DFT results

When perovskite HgMnO3 is calculated with DFT (r2SCAN), the bulk modulus B0 is 205 GPa.

We ran DFT (r2SCAN) on Y6CdIn5 (space group Immm) and found that its bulk modulus B0 is 62 GPa.

We ran MS2 on NaCl-type cerium monosulfide and found that its bulk modulus B0 is 78 GPa. Experiment gives CeS (Fm-3m) a bulk modulus of 82 GPa (static compression).

We ran DFT (r2SCAN) on RhZnGa (space group Pmmm) and found that its bulk modulus B0 is 132 GPa.

We ran DFT (r2SCAN) on Sr2Pb (space group Pnma) and found that its bulk modulus B0 is 25 GPa.

We ran DFT (r2SCAN) on TbNiAl4 (space group Cmcm) and found that its bulk modulus B0 is 101 GPa.

We ran PET-OMat-S (machine-learned potential) on SrPt2Zn3 (space group P6/mmm) and found that its bulk modulus B0 is 85 GPa.

When Sc3InO (space group P63/mmc) is calculated with DFT (r2SCAN), the bulk modulus B0 is 101 GPa.

We ran DFT (r2SCAN) on LaYCuSi3 (space group Fmmm) and found that its bulk modulus B0 is 100 GPa.

We ran DFT (r2SCAN) on LaYNi4Ga2 (space group P-6m2) and found that its bulk modulus B0 is 94 GPa.

When ZrAgGa (space group P-62m) is calculated with DFT (r2SCAN), the bulk modulus B0 is 124 GPa.

When Fe3Ir (space group Fm-3m) is calculated with DFT (r2SCAN), the bulk modulus B0 is 222 GPa.

We ran DFT-PBEsol on YTa2N4 (space group Cmcm) and found that its bulk modulus B0 is 267 GPa.

When SrCoCu2O4 (space group P4/mmm) is calculated with SevenNet-l3i5 (machine-learned potential), the bulk modulus B0 is 86 GPa.

We ran DFT (r2SCAN) on Pr2TiO5 (space group Pnma) and found that its bulk modulus B0 is 134 GPa.

We ran PET-OMat-S (machine-learned potential) on MgCd3SeTe3 (space group P3m1) and found that its bulk modulus B0 is 36 GPa.